{"formula": "K2ZnP4O12", "sg": "Cc", "xc": "r²SCAN shifted to the HSE06 gap", "RI (long-wavelength limit)": 1.56, "ε∞": 2.45, "refractive index at 589 nm": 1.57, "optical birefringence (λ → ∞)": 0.014, "optical anisotropy Δn (589 nm)": 0.015, "Abbe number Vd": 82}
{"formula": "ML HfS2 in contact with Sc (0001)", "xc": "r²SCAN+rVV10", "ideal work of separation (unrelaxed) [J/m²]": 2.527, "vertical distance between the monolayer and the surface [Å]": 1.989, "contact work function [eV]": 3.617, "vacuum level change (sheet-covered minus bare surface) [eV]": 1.485}
{"formula": "Ba3Ta4TcO15", "sg": "P4/mbm", "xc": "DFT-HSE06", "computed minimum direct band gap [eV]": 2.74}
{"formula": "I4/mcm Ta2Si (101)/Fm-3m NdSe (100) interface", "xc": "r²SCAN+rVV10", "W_sep [J/m²]": 1.83, "shortest film–substrate distance [Å]": 2.70, "contact potential Vc [eV]": 1.59}
{"formula": "NaRhBr4", "sg": "C2/m", "xc": "DFT-HSE06", "computed minimum direct band gap [eV]": 2.52, "computed Eg^SOC [eV]": 1.96}
{"formula": "Ge33Te29Se7S31 glass", "xc": "r²SCAN+rVV10", "remark": "a learned potential made the glass", "density [g cm⁻³]": 4.154, "Young's modulus [GPa]": 20.141, "average number of nearest neighbors per atom": 2.670, "bond length averaged over all bonds [Å]": 2.430, "per-atom formation energy [eV/atom]": -0.126}
{"formula": "MgCu2-type PrNi2", "xc": "DFT-r2SCAN", "interband ε2 at 0.5 eV": 56, "interband ε2 at 0.75 eV": 66, "interband ε2 at 1 eV": 59, "interband ε2 at 1.25 eV": 48, "interband ε2 at 1.5 eV": 31, "interband ε2 at 2 eV": 27}
{"formula": "CuAs3O8", "sg": "C2/m", "xc": "DFT-HSE06", "computed energy band gap [eV]": 0.97}
{"formula": "Pna21 CdP2(100) on I-4 Cu2ZnSnS4(100)", "xc": "r²SCAN+rVV10", "W_sep [J/m²]": 0.74, "shortest film–substrate distance [Å]": 2.14, "interfacial dipole shift [eV]": -0.67}
{"formula": "AgMnF4", "sg": "P21/c, No. 14", "xc": "r²SCAN+U shifted to the HSE06 gap", "RI (long-wavelength limit)": 1.75, "ε∞": 3.07, "refractive index at 589 nm": 1.83, "optical birefringence (λ → ∞)": 0.121, "optical anisotropy Δn (589 nm)": 0.173, "Abbe number Vd": 9.1}
{"formula": "RbDy2Cl7", "sg": "Pnma, No. 62", "xc": "r²SCAN+rVV10", "⟨q_Bader⟩(Rb) [e]": 0.89, "⟨q_Bader⟩(Dy) [e]": 2.13, "⟨q_Bader⟩(Cl) [e]": -0.73}
{"formula": "Y4Au3Sb", "sg": "I4/mmm, No. 139", "xc": "DFT (LDA)", "electronic DOS in a window of about ±0.2 eV centered on the Fermi energy [states/eV per atom]": 0.850}
{"formula": "Cu3NbSe2S2", "sg": "Cmm2, No. 35", "case": "substitutional cobalt on the niobium site (CoNb), at the allowed chemical potentials that minimize its formation energy", "xc": "r²SCAN with HSE06 band edges", "midgap formation energy [eV]": 0.77}
{"formula": "SrAs3", "sg": "C2/m, No. 12", "xc": "r²SCAN+rVV10", "percentage change in lattice constant a for a volume change of 1%": 0.26, "relative change in lattice constant b (%) for a volume expansion of 1%": 0.32, "percentage change in lattice constant c for a volume change of 1%": 0.43}
{"formula": "Sc3AlO", "sg": "Pm-3m", "xc": "mBEEF", "ΔEf [eV/atom]": -1.52}
{"formula": "Sc2TiCo2", "sg": "C2/c, No. 15", "xc": "DFT-r2SCAN", "plasma frequency [eV]": 2.32, "RMS Fermi velocity [×10⁵ m/s]": 1.95, "product of electrical resistivity ρ and carrier mean free path λ [×10⁻¹⁶ Ω m²]": 19.0, "minimum plasma energy ħω_p [eV]": 2.02, "largest intraband plasma frequency [eV]": 2.75, "ρλ product along the best axis [×10⁻¹⁶ Ω m²]": 14.8}
{"formula": "HfZr2N", "sg": "Cmc21, No. 36", "case": "neutral hafnium vacancy (VHf), simulation box of 32 atoms", "xc": "DFT-PBEsol", "electronic DOS in a window of about ±0.4 eV centered on the Fermi energy [states/eV per atom]": 0.759}
{"formula": "MgZr6N", "sg": "P-1, No. 2", "xc": "DFT-r2SCAN", "electronic DOS at the Fermi energy [per eV per atom]": 0.77}
{"formula": "InAl2P2As", "sg": "I-4m2, No. 119", "xc": "DFT-PBEsol", "frequency of the lowest Γ-point optical mode (negative values denote imaginary frequencies) [1/cm]": 77.34, "average high-frequency dielectric constant": 9.573, "mean long-wavelength refractive index": 3.094}
{"formula": "DyVO4", "sg": "I41/a, No. 88", "xc": "r²SCAN shifted to the HSE06 gap", "remark": "4f levels left out", "direct-transition absorption onset at α = 1 × 10⁴ cm⁻¹ [eV]": 4.50, "computed onset energy in excess of the band gap Eg [eV]": 0.14, "direct-transition absorption onset at α = 10 × 10⁴ cm⁻¹ [eV]": 4.78, "absorption coefficient at 589 nm from direct transitions [per μm]": 0.00, "ideal solar cell efficiency for a 0.5 μm thick absorber with direct absorption only [%]": 0.0}
{"formula": "Sn4TeSe3", "sg": "Pm", "case": "(001) surface, ending in half a plane of Te over 2 Sn and, on the other side, ending in half a plane of Te over Se", "xc": "r²SCAN+rVV10", "average surface energy [J/m²]": 0.46, "half the trace of the mean surface stress tensor (tensile positive) [N/m]": 1.0}
{"formula": "elpasolite Rb2KGaF6", "sg": "Fm-3m, No. 225", "case": "CB electrons", "xc": "HSE06 with spin–orbit coupling", "S at carrier concentration 1e+18 cm⁻³ and T = 900 K [μV K⁻¹]": -548, "S at carrier concentration 1e+19 cm⁻³ and T = 900 K [μV K⁻¹]": -351, "S at carrier concentration 1e+20 cm⁻³ and T = 900 K [μV K⁻¹]": -166}
{"formula": "TiZn2Si", "sg": "P4/mmm, No. 123", "xc": "AM05", "ΔEf [eV/atom]": -0.39}
{"formula": "InAsSe", "sg": "Pnma", "xc": "perturbation theory (r²SCAN)", "high-frequency dielectric constant ε∞ used in the AMSET calculation": 9.5}